Calculated properties

We ran DFT-r2SCAN on Zr8Bi intermetallic (space group I4/mmm) and found that its optical dielectric constant (real part, 633 nm) is -3.1 and its imaginary part of the dielectric function at 633 nm is 24.

We ran r2SCAN with HSE06 band edges on the crystalline NbPd–a-ZrO2 interface (remark: a learned potential made the glass; doubtful) and found that its ΦBp is 3.821 eV.

We ran DFT-r2SCAN on FePd6In intermetallic (space group P4/mmm) and found that its elastic constant C11 is 211 GPa, its elastic constant C12 is 152 GPa, its elastic constant C13 is 152 GPa, its elastic constant C33 is 208 GPa, its elastic constant C44 is 76.9 GPa and its elastic constant C66 is 76.3 GPa.

When bismuth scandium oxide (Bi3ScO6) (space group P2_1/c) is calculated with r2SCAN shifted to the HSE06 gap + spin-orbit coupling, the static index of refraction (electronic only) is 2.51, the electronic part of the relative permittivity (εel) is 6.28, the n at 589 nm is 2.66, the double refraction at long wavelengths is 0.043, the Δn at 589 nm is 0.043 and the Vd is 12.

We ran DFT-r2SCAN on Y6Pt2Al intermetallic (space group Immm) and found that its formation energy from the elements is -0.76 eV per atom.

We ran r2SCAN with HSE06 band edges on the point defect V_S in Ca5SeS4 (space group C2/m) (atomic position 4i: 0.4, 0, 0.1) (remark: further charges may be stable) and found that its number of unpaired electrons in the +2 charge state is 0.00, its number of unpaired electrons in the +1 charge state is 1 and its number of unpaired electrons in the 0 charge state is 0.00.

When CsKLi4Se2S (space group C2/m) is calculated with DD-RSH-CAM, the calculated DD-RSH-CAM band gap is 4.30 eV.

We ran DFT (LDA) on gallium aluminum arsenide (Ga4AlAs5) (space group I-4) and found that its cell volume per atom is 22.2 Å3/atom.

When SrPdPtAl2 (space group P4/nmm) is calculated with DFT-r2SCAN, the unscreened intraband plasma energy is 4.85 eV, the smallest principal Drude plasma energy ħω_p is 3.57 eV, the lowest plasmon energy is 12.06 eV, the localized surface plasmon resonance quality factor −ε1/ε2 at 633 nm is 0.95, the total solar absorptance of an opaque surface is 30 % and the visible light transmittance of a 10 nm film is 36 %.

We ran r2SCAN with HSE06 band edges on the point defect O_P in CdZnSi2P4 (space group I-4) and found that its zero-phonon line (ZPL) for hole capture at q = -1 is 1.24 eV, its Franck–Condon shift for hole capture at charge -1 is 0.57 eV, its average phonon energy for hole capture in charge state -1 is 24 meV, its classical hole capture barrier (q = -1) is 0.20 eV, its emission peak energy for radiative hole capture in charge state -1 is 0.67 eV and its PL band width W(300 K) for hole capture by the -1 state is 0.42 eV.

We ran DFT-PBEsol on Ru3Cu4Co (space group Amm2) (remark: doubtful: it relaxed to a cell whose proportions differ from the given one's by over 8%) and found that its formation energy from the elements is 0.25 eV per atom.

When In4P6N12S (space group Cm) is calculated with DFT-r2SCAN (remark: signs depend on the cell's orientation), the purely electronic Pockels coefficient r11 is -1.01 pm/V, the purely electronic Pockels coefficient r21 is 0.38 pm/V, the purely electronic Pockels coefficient r31 is -0.57 pm/V, the purely electronic Pockels coefficient r51 is -1.22 pm/V, the purely electronic Pockels coefficient r13 is -1.30 pm/V and the purely electronic Pockels coefficient r62 is 0.37 pm/V.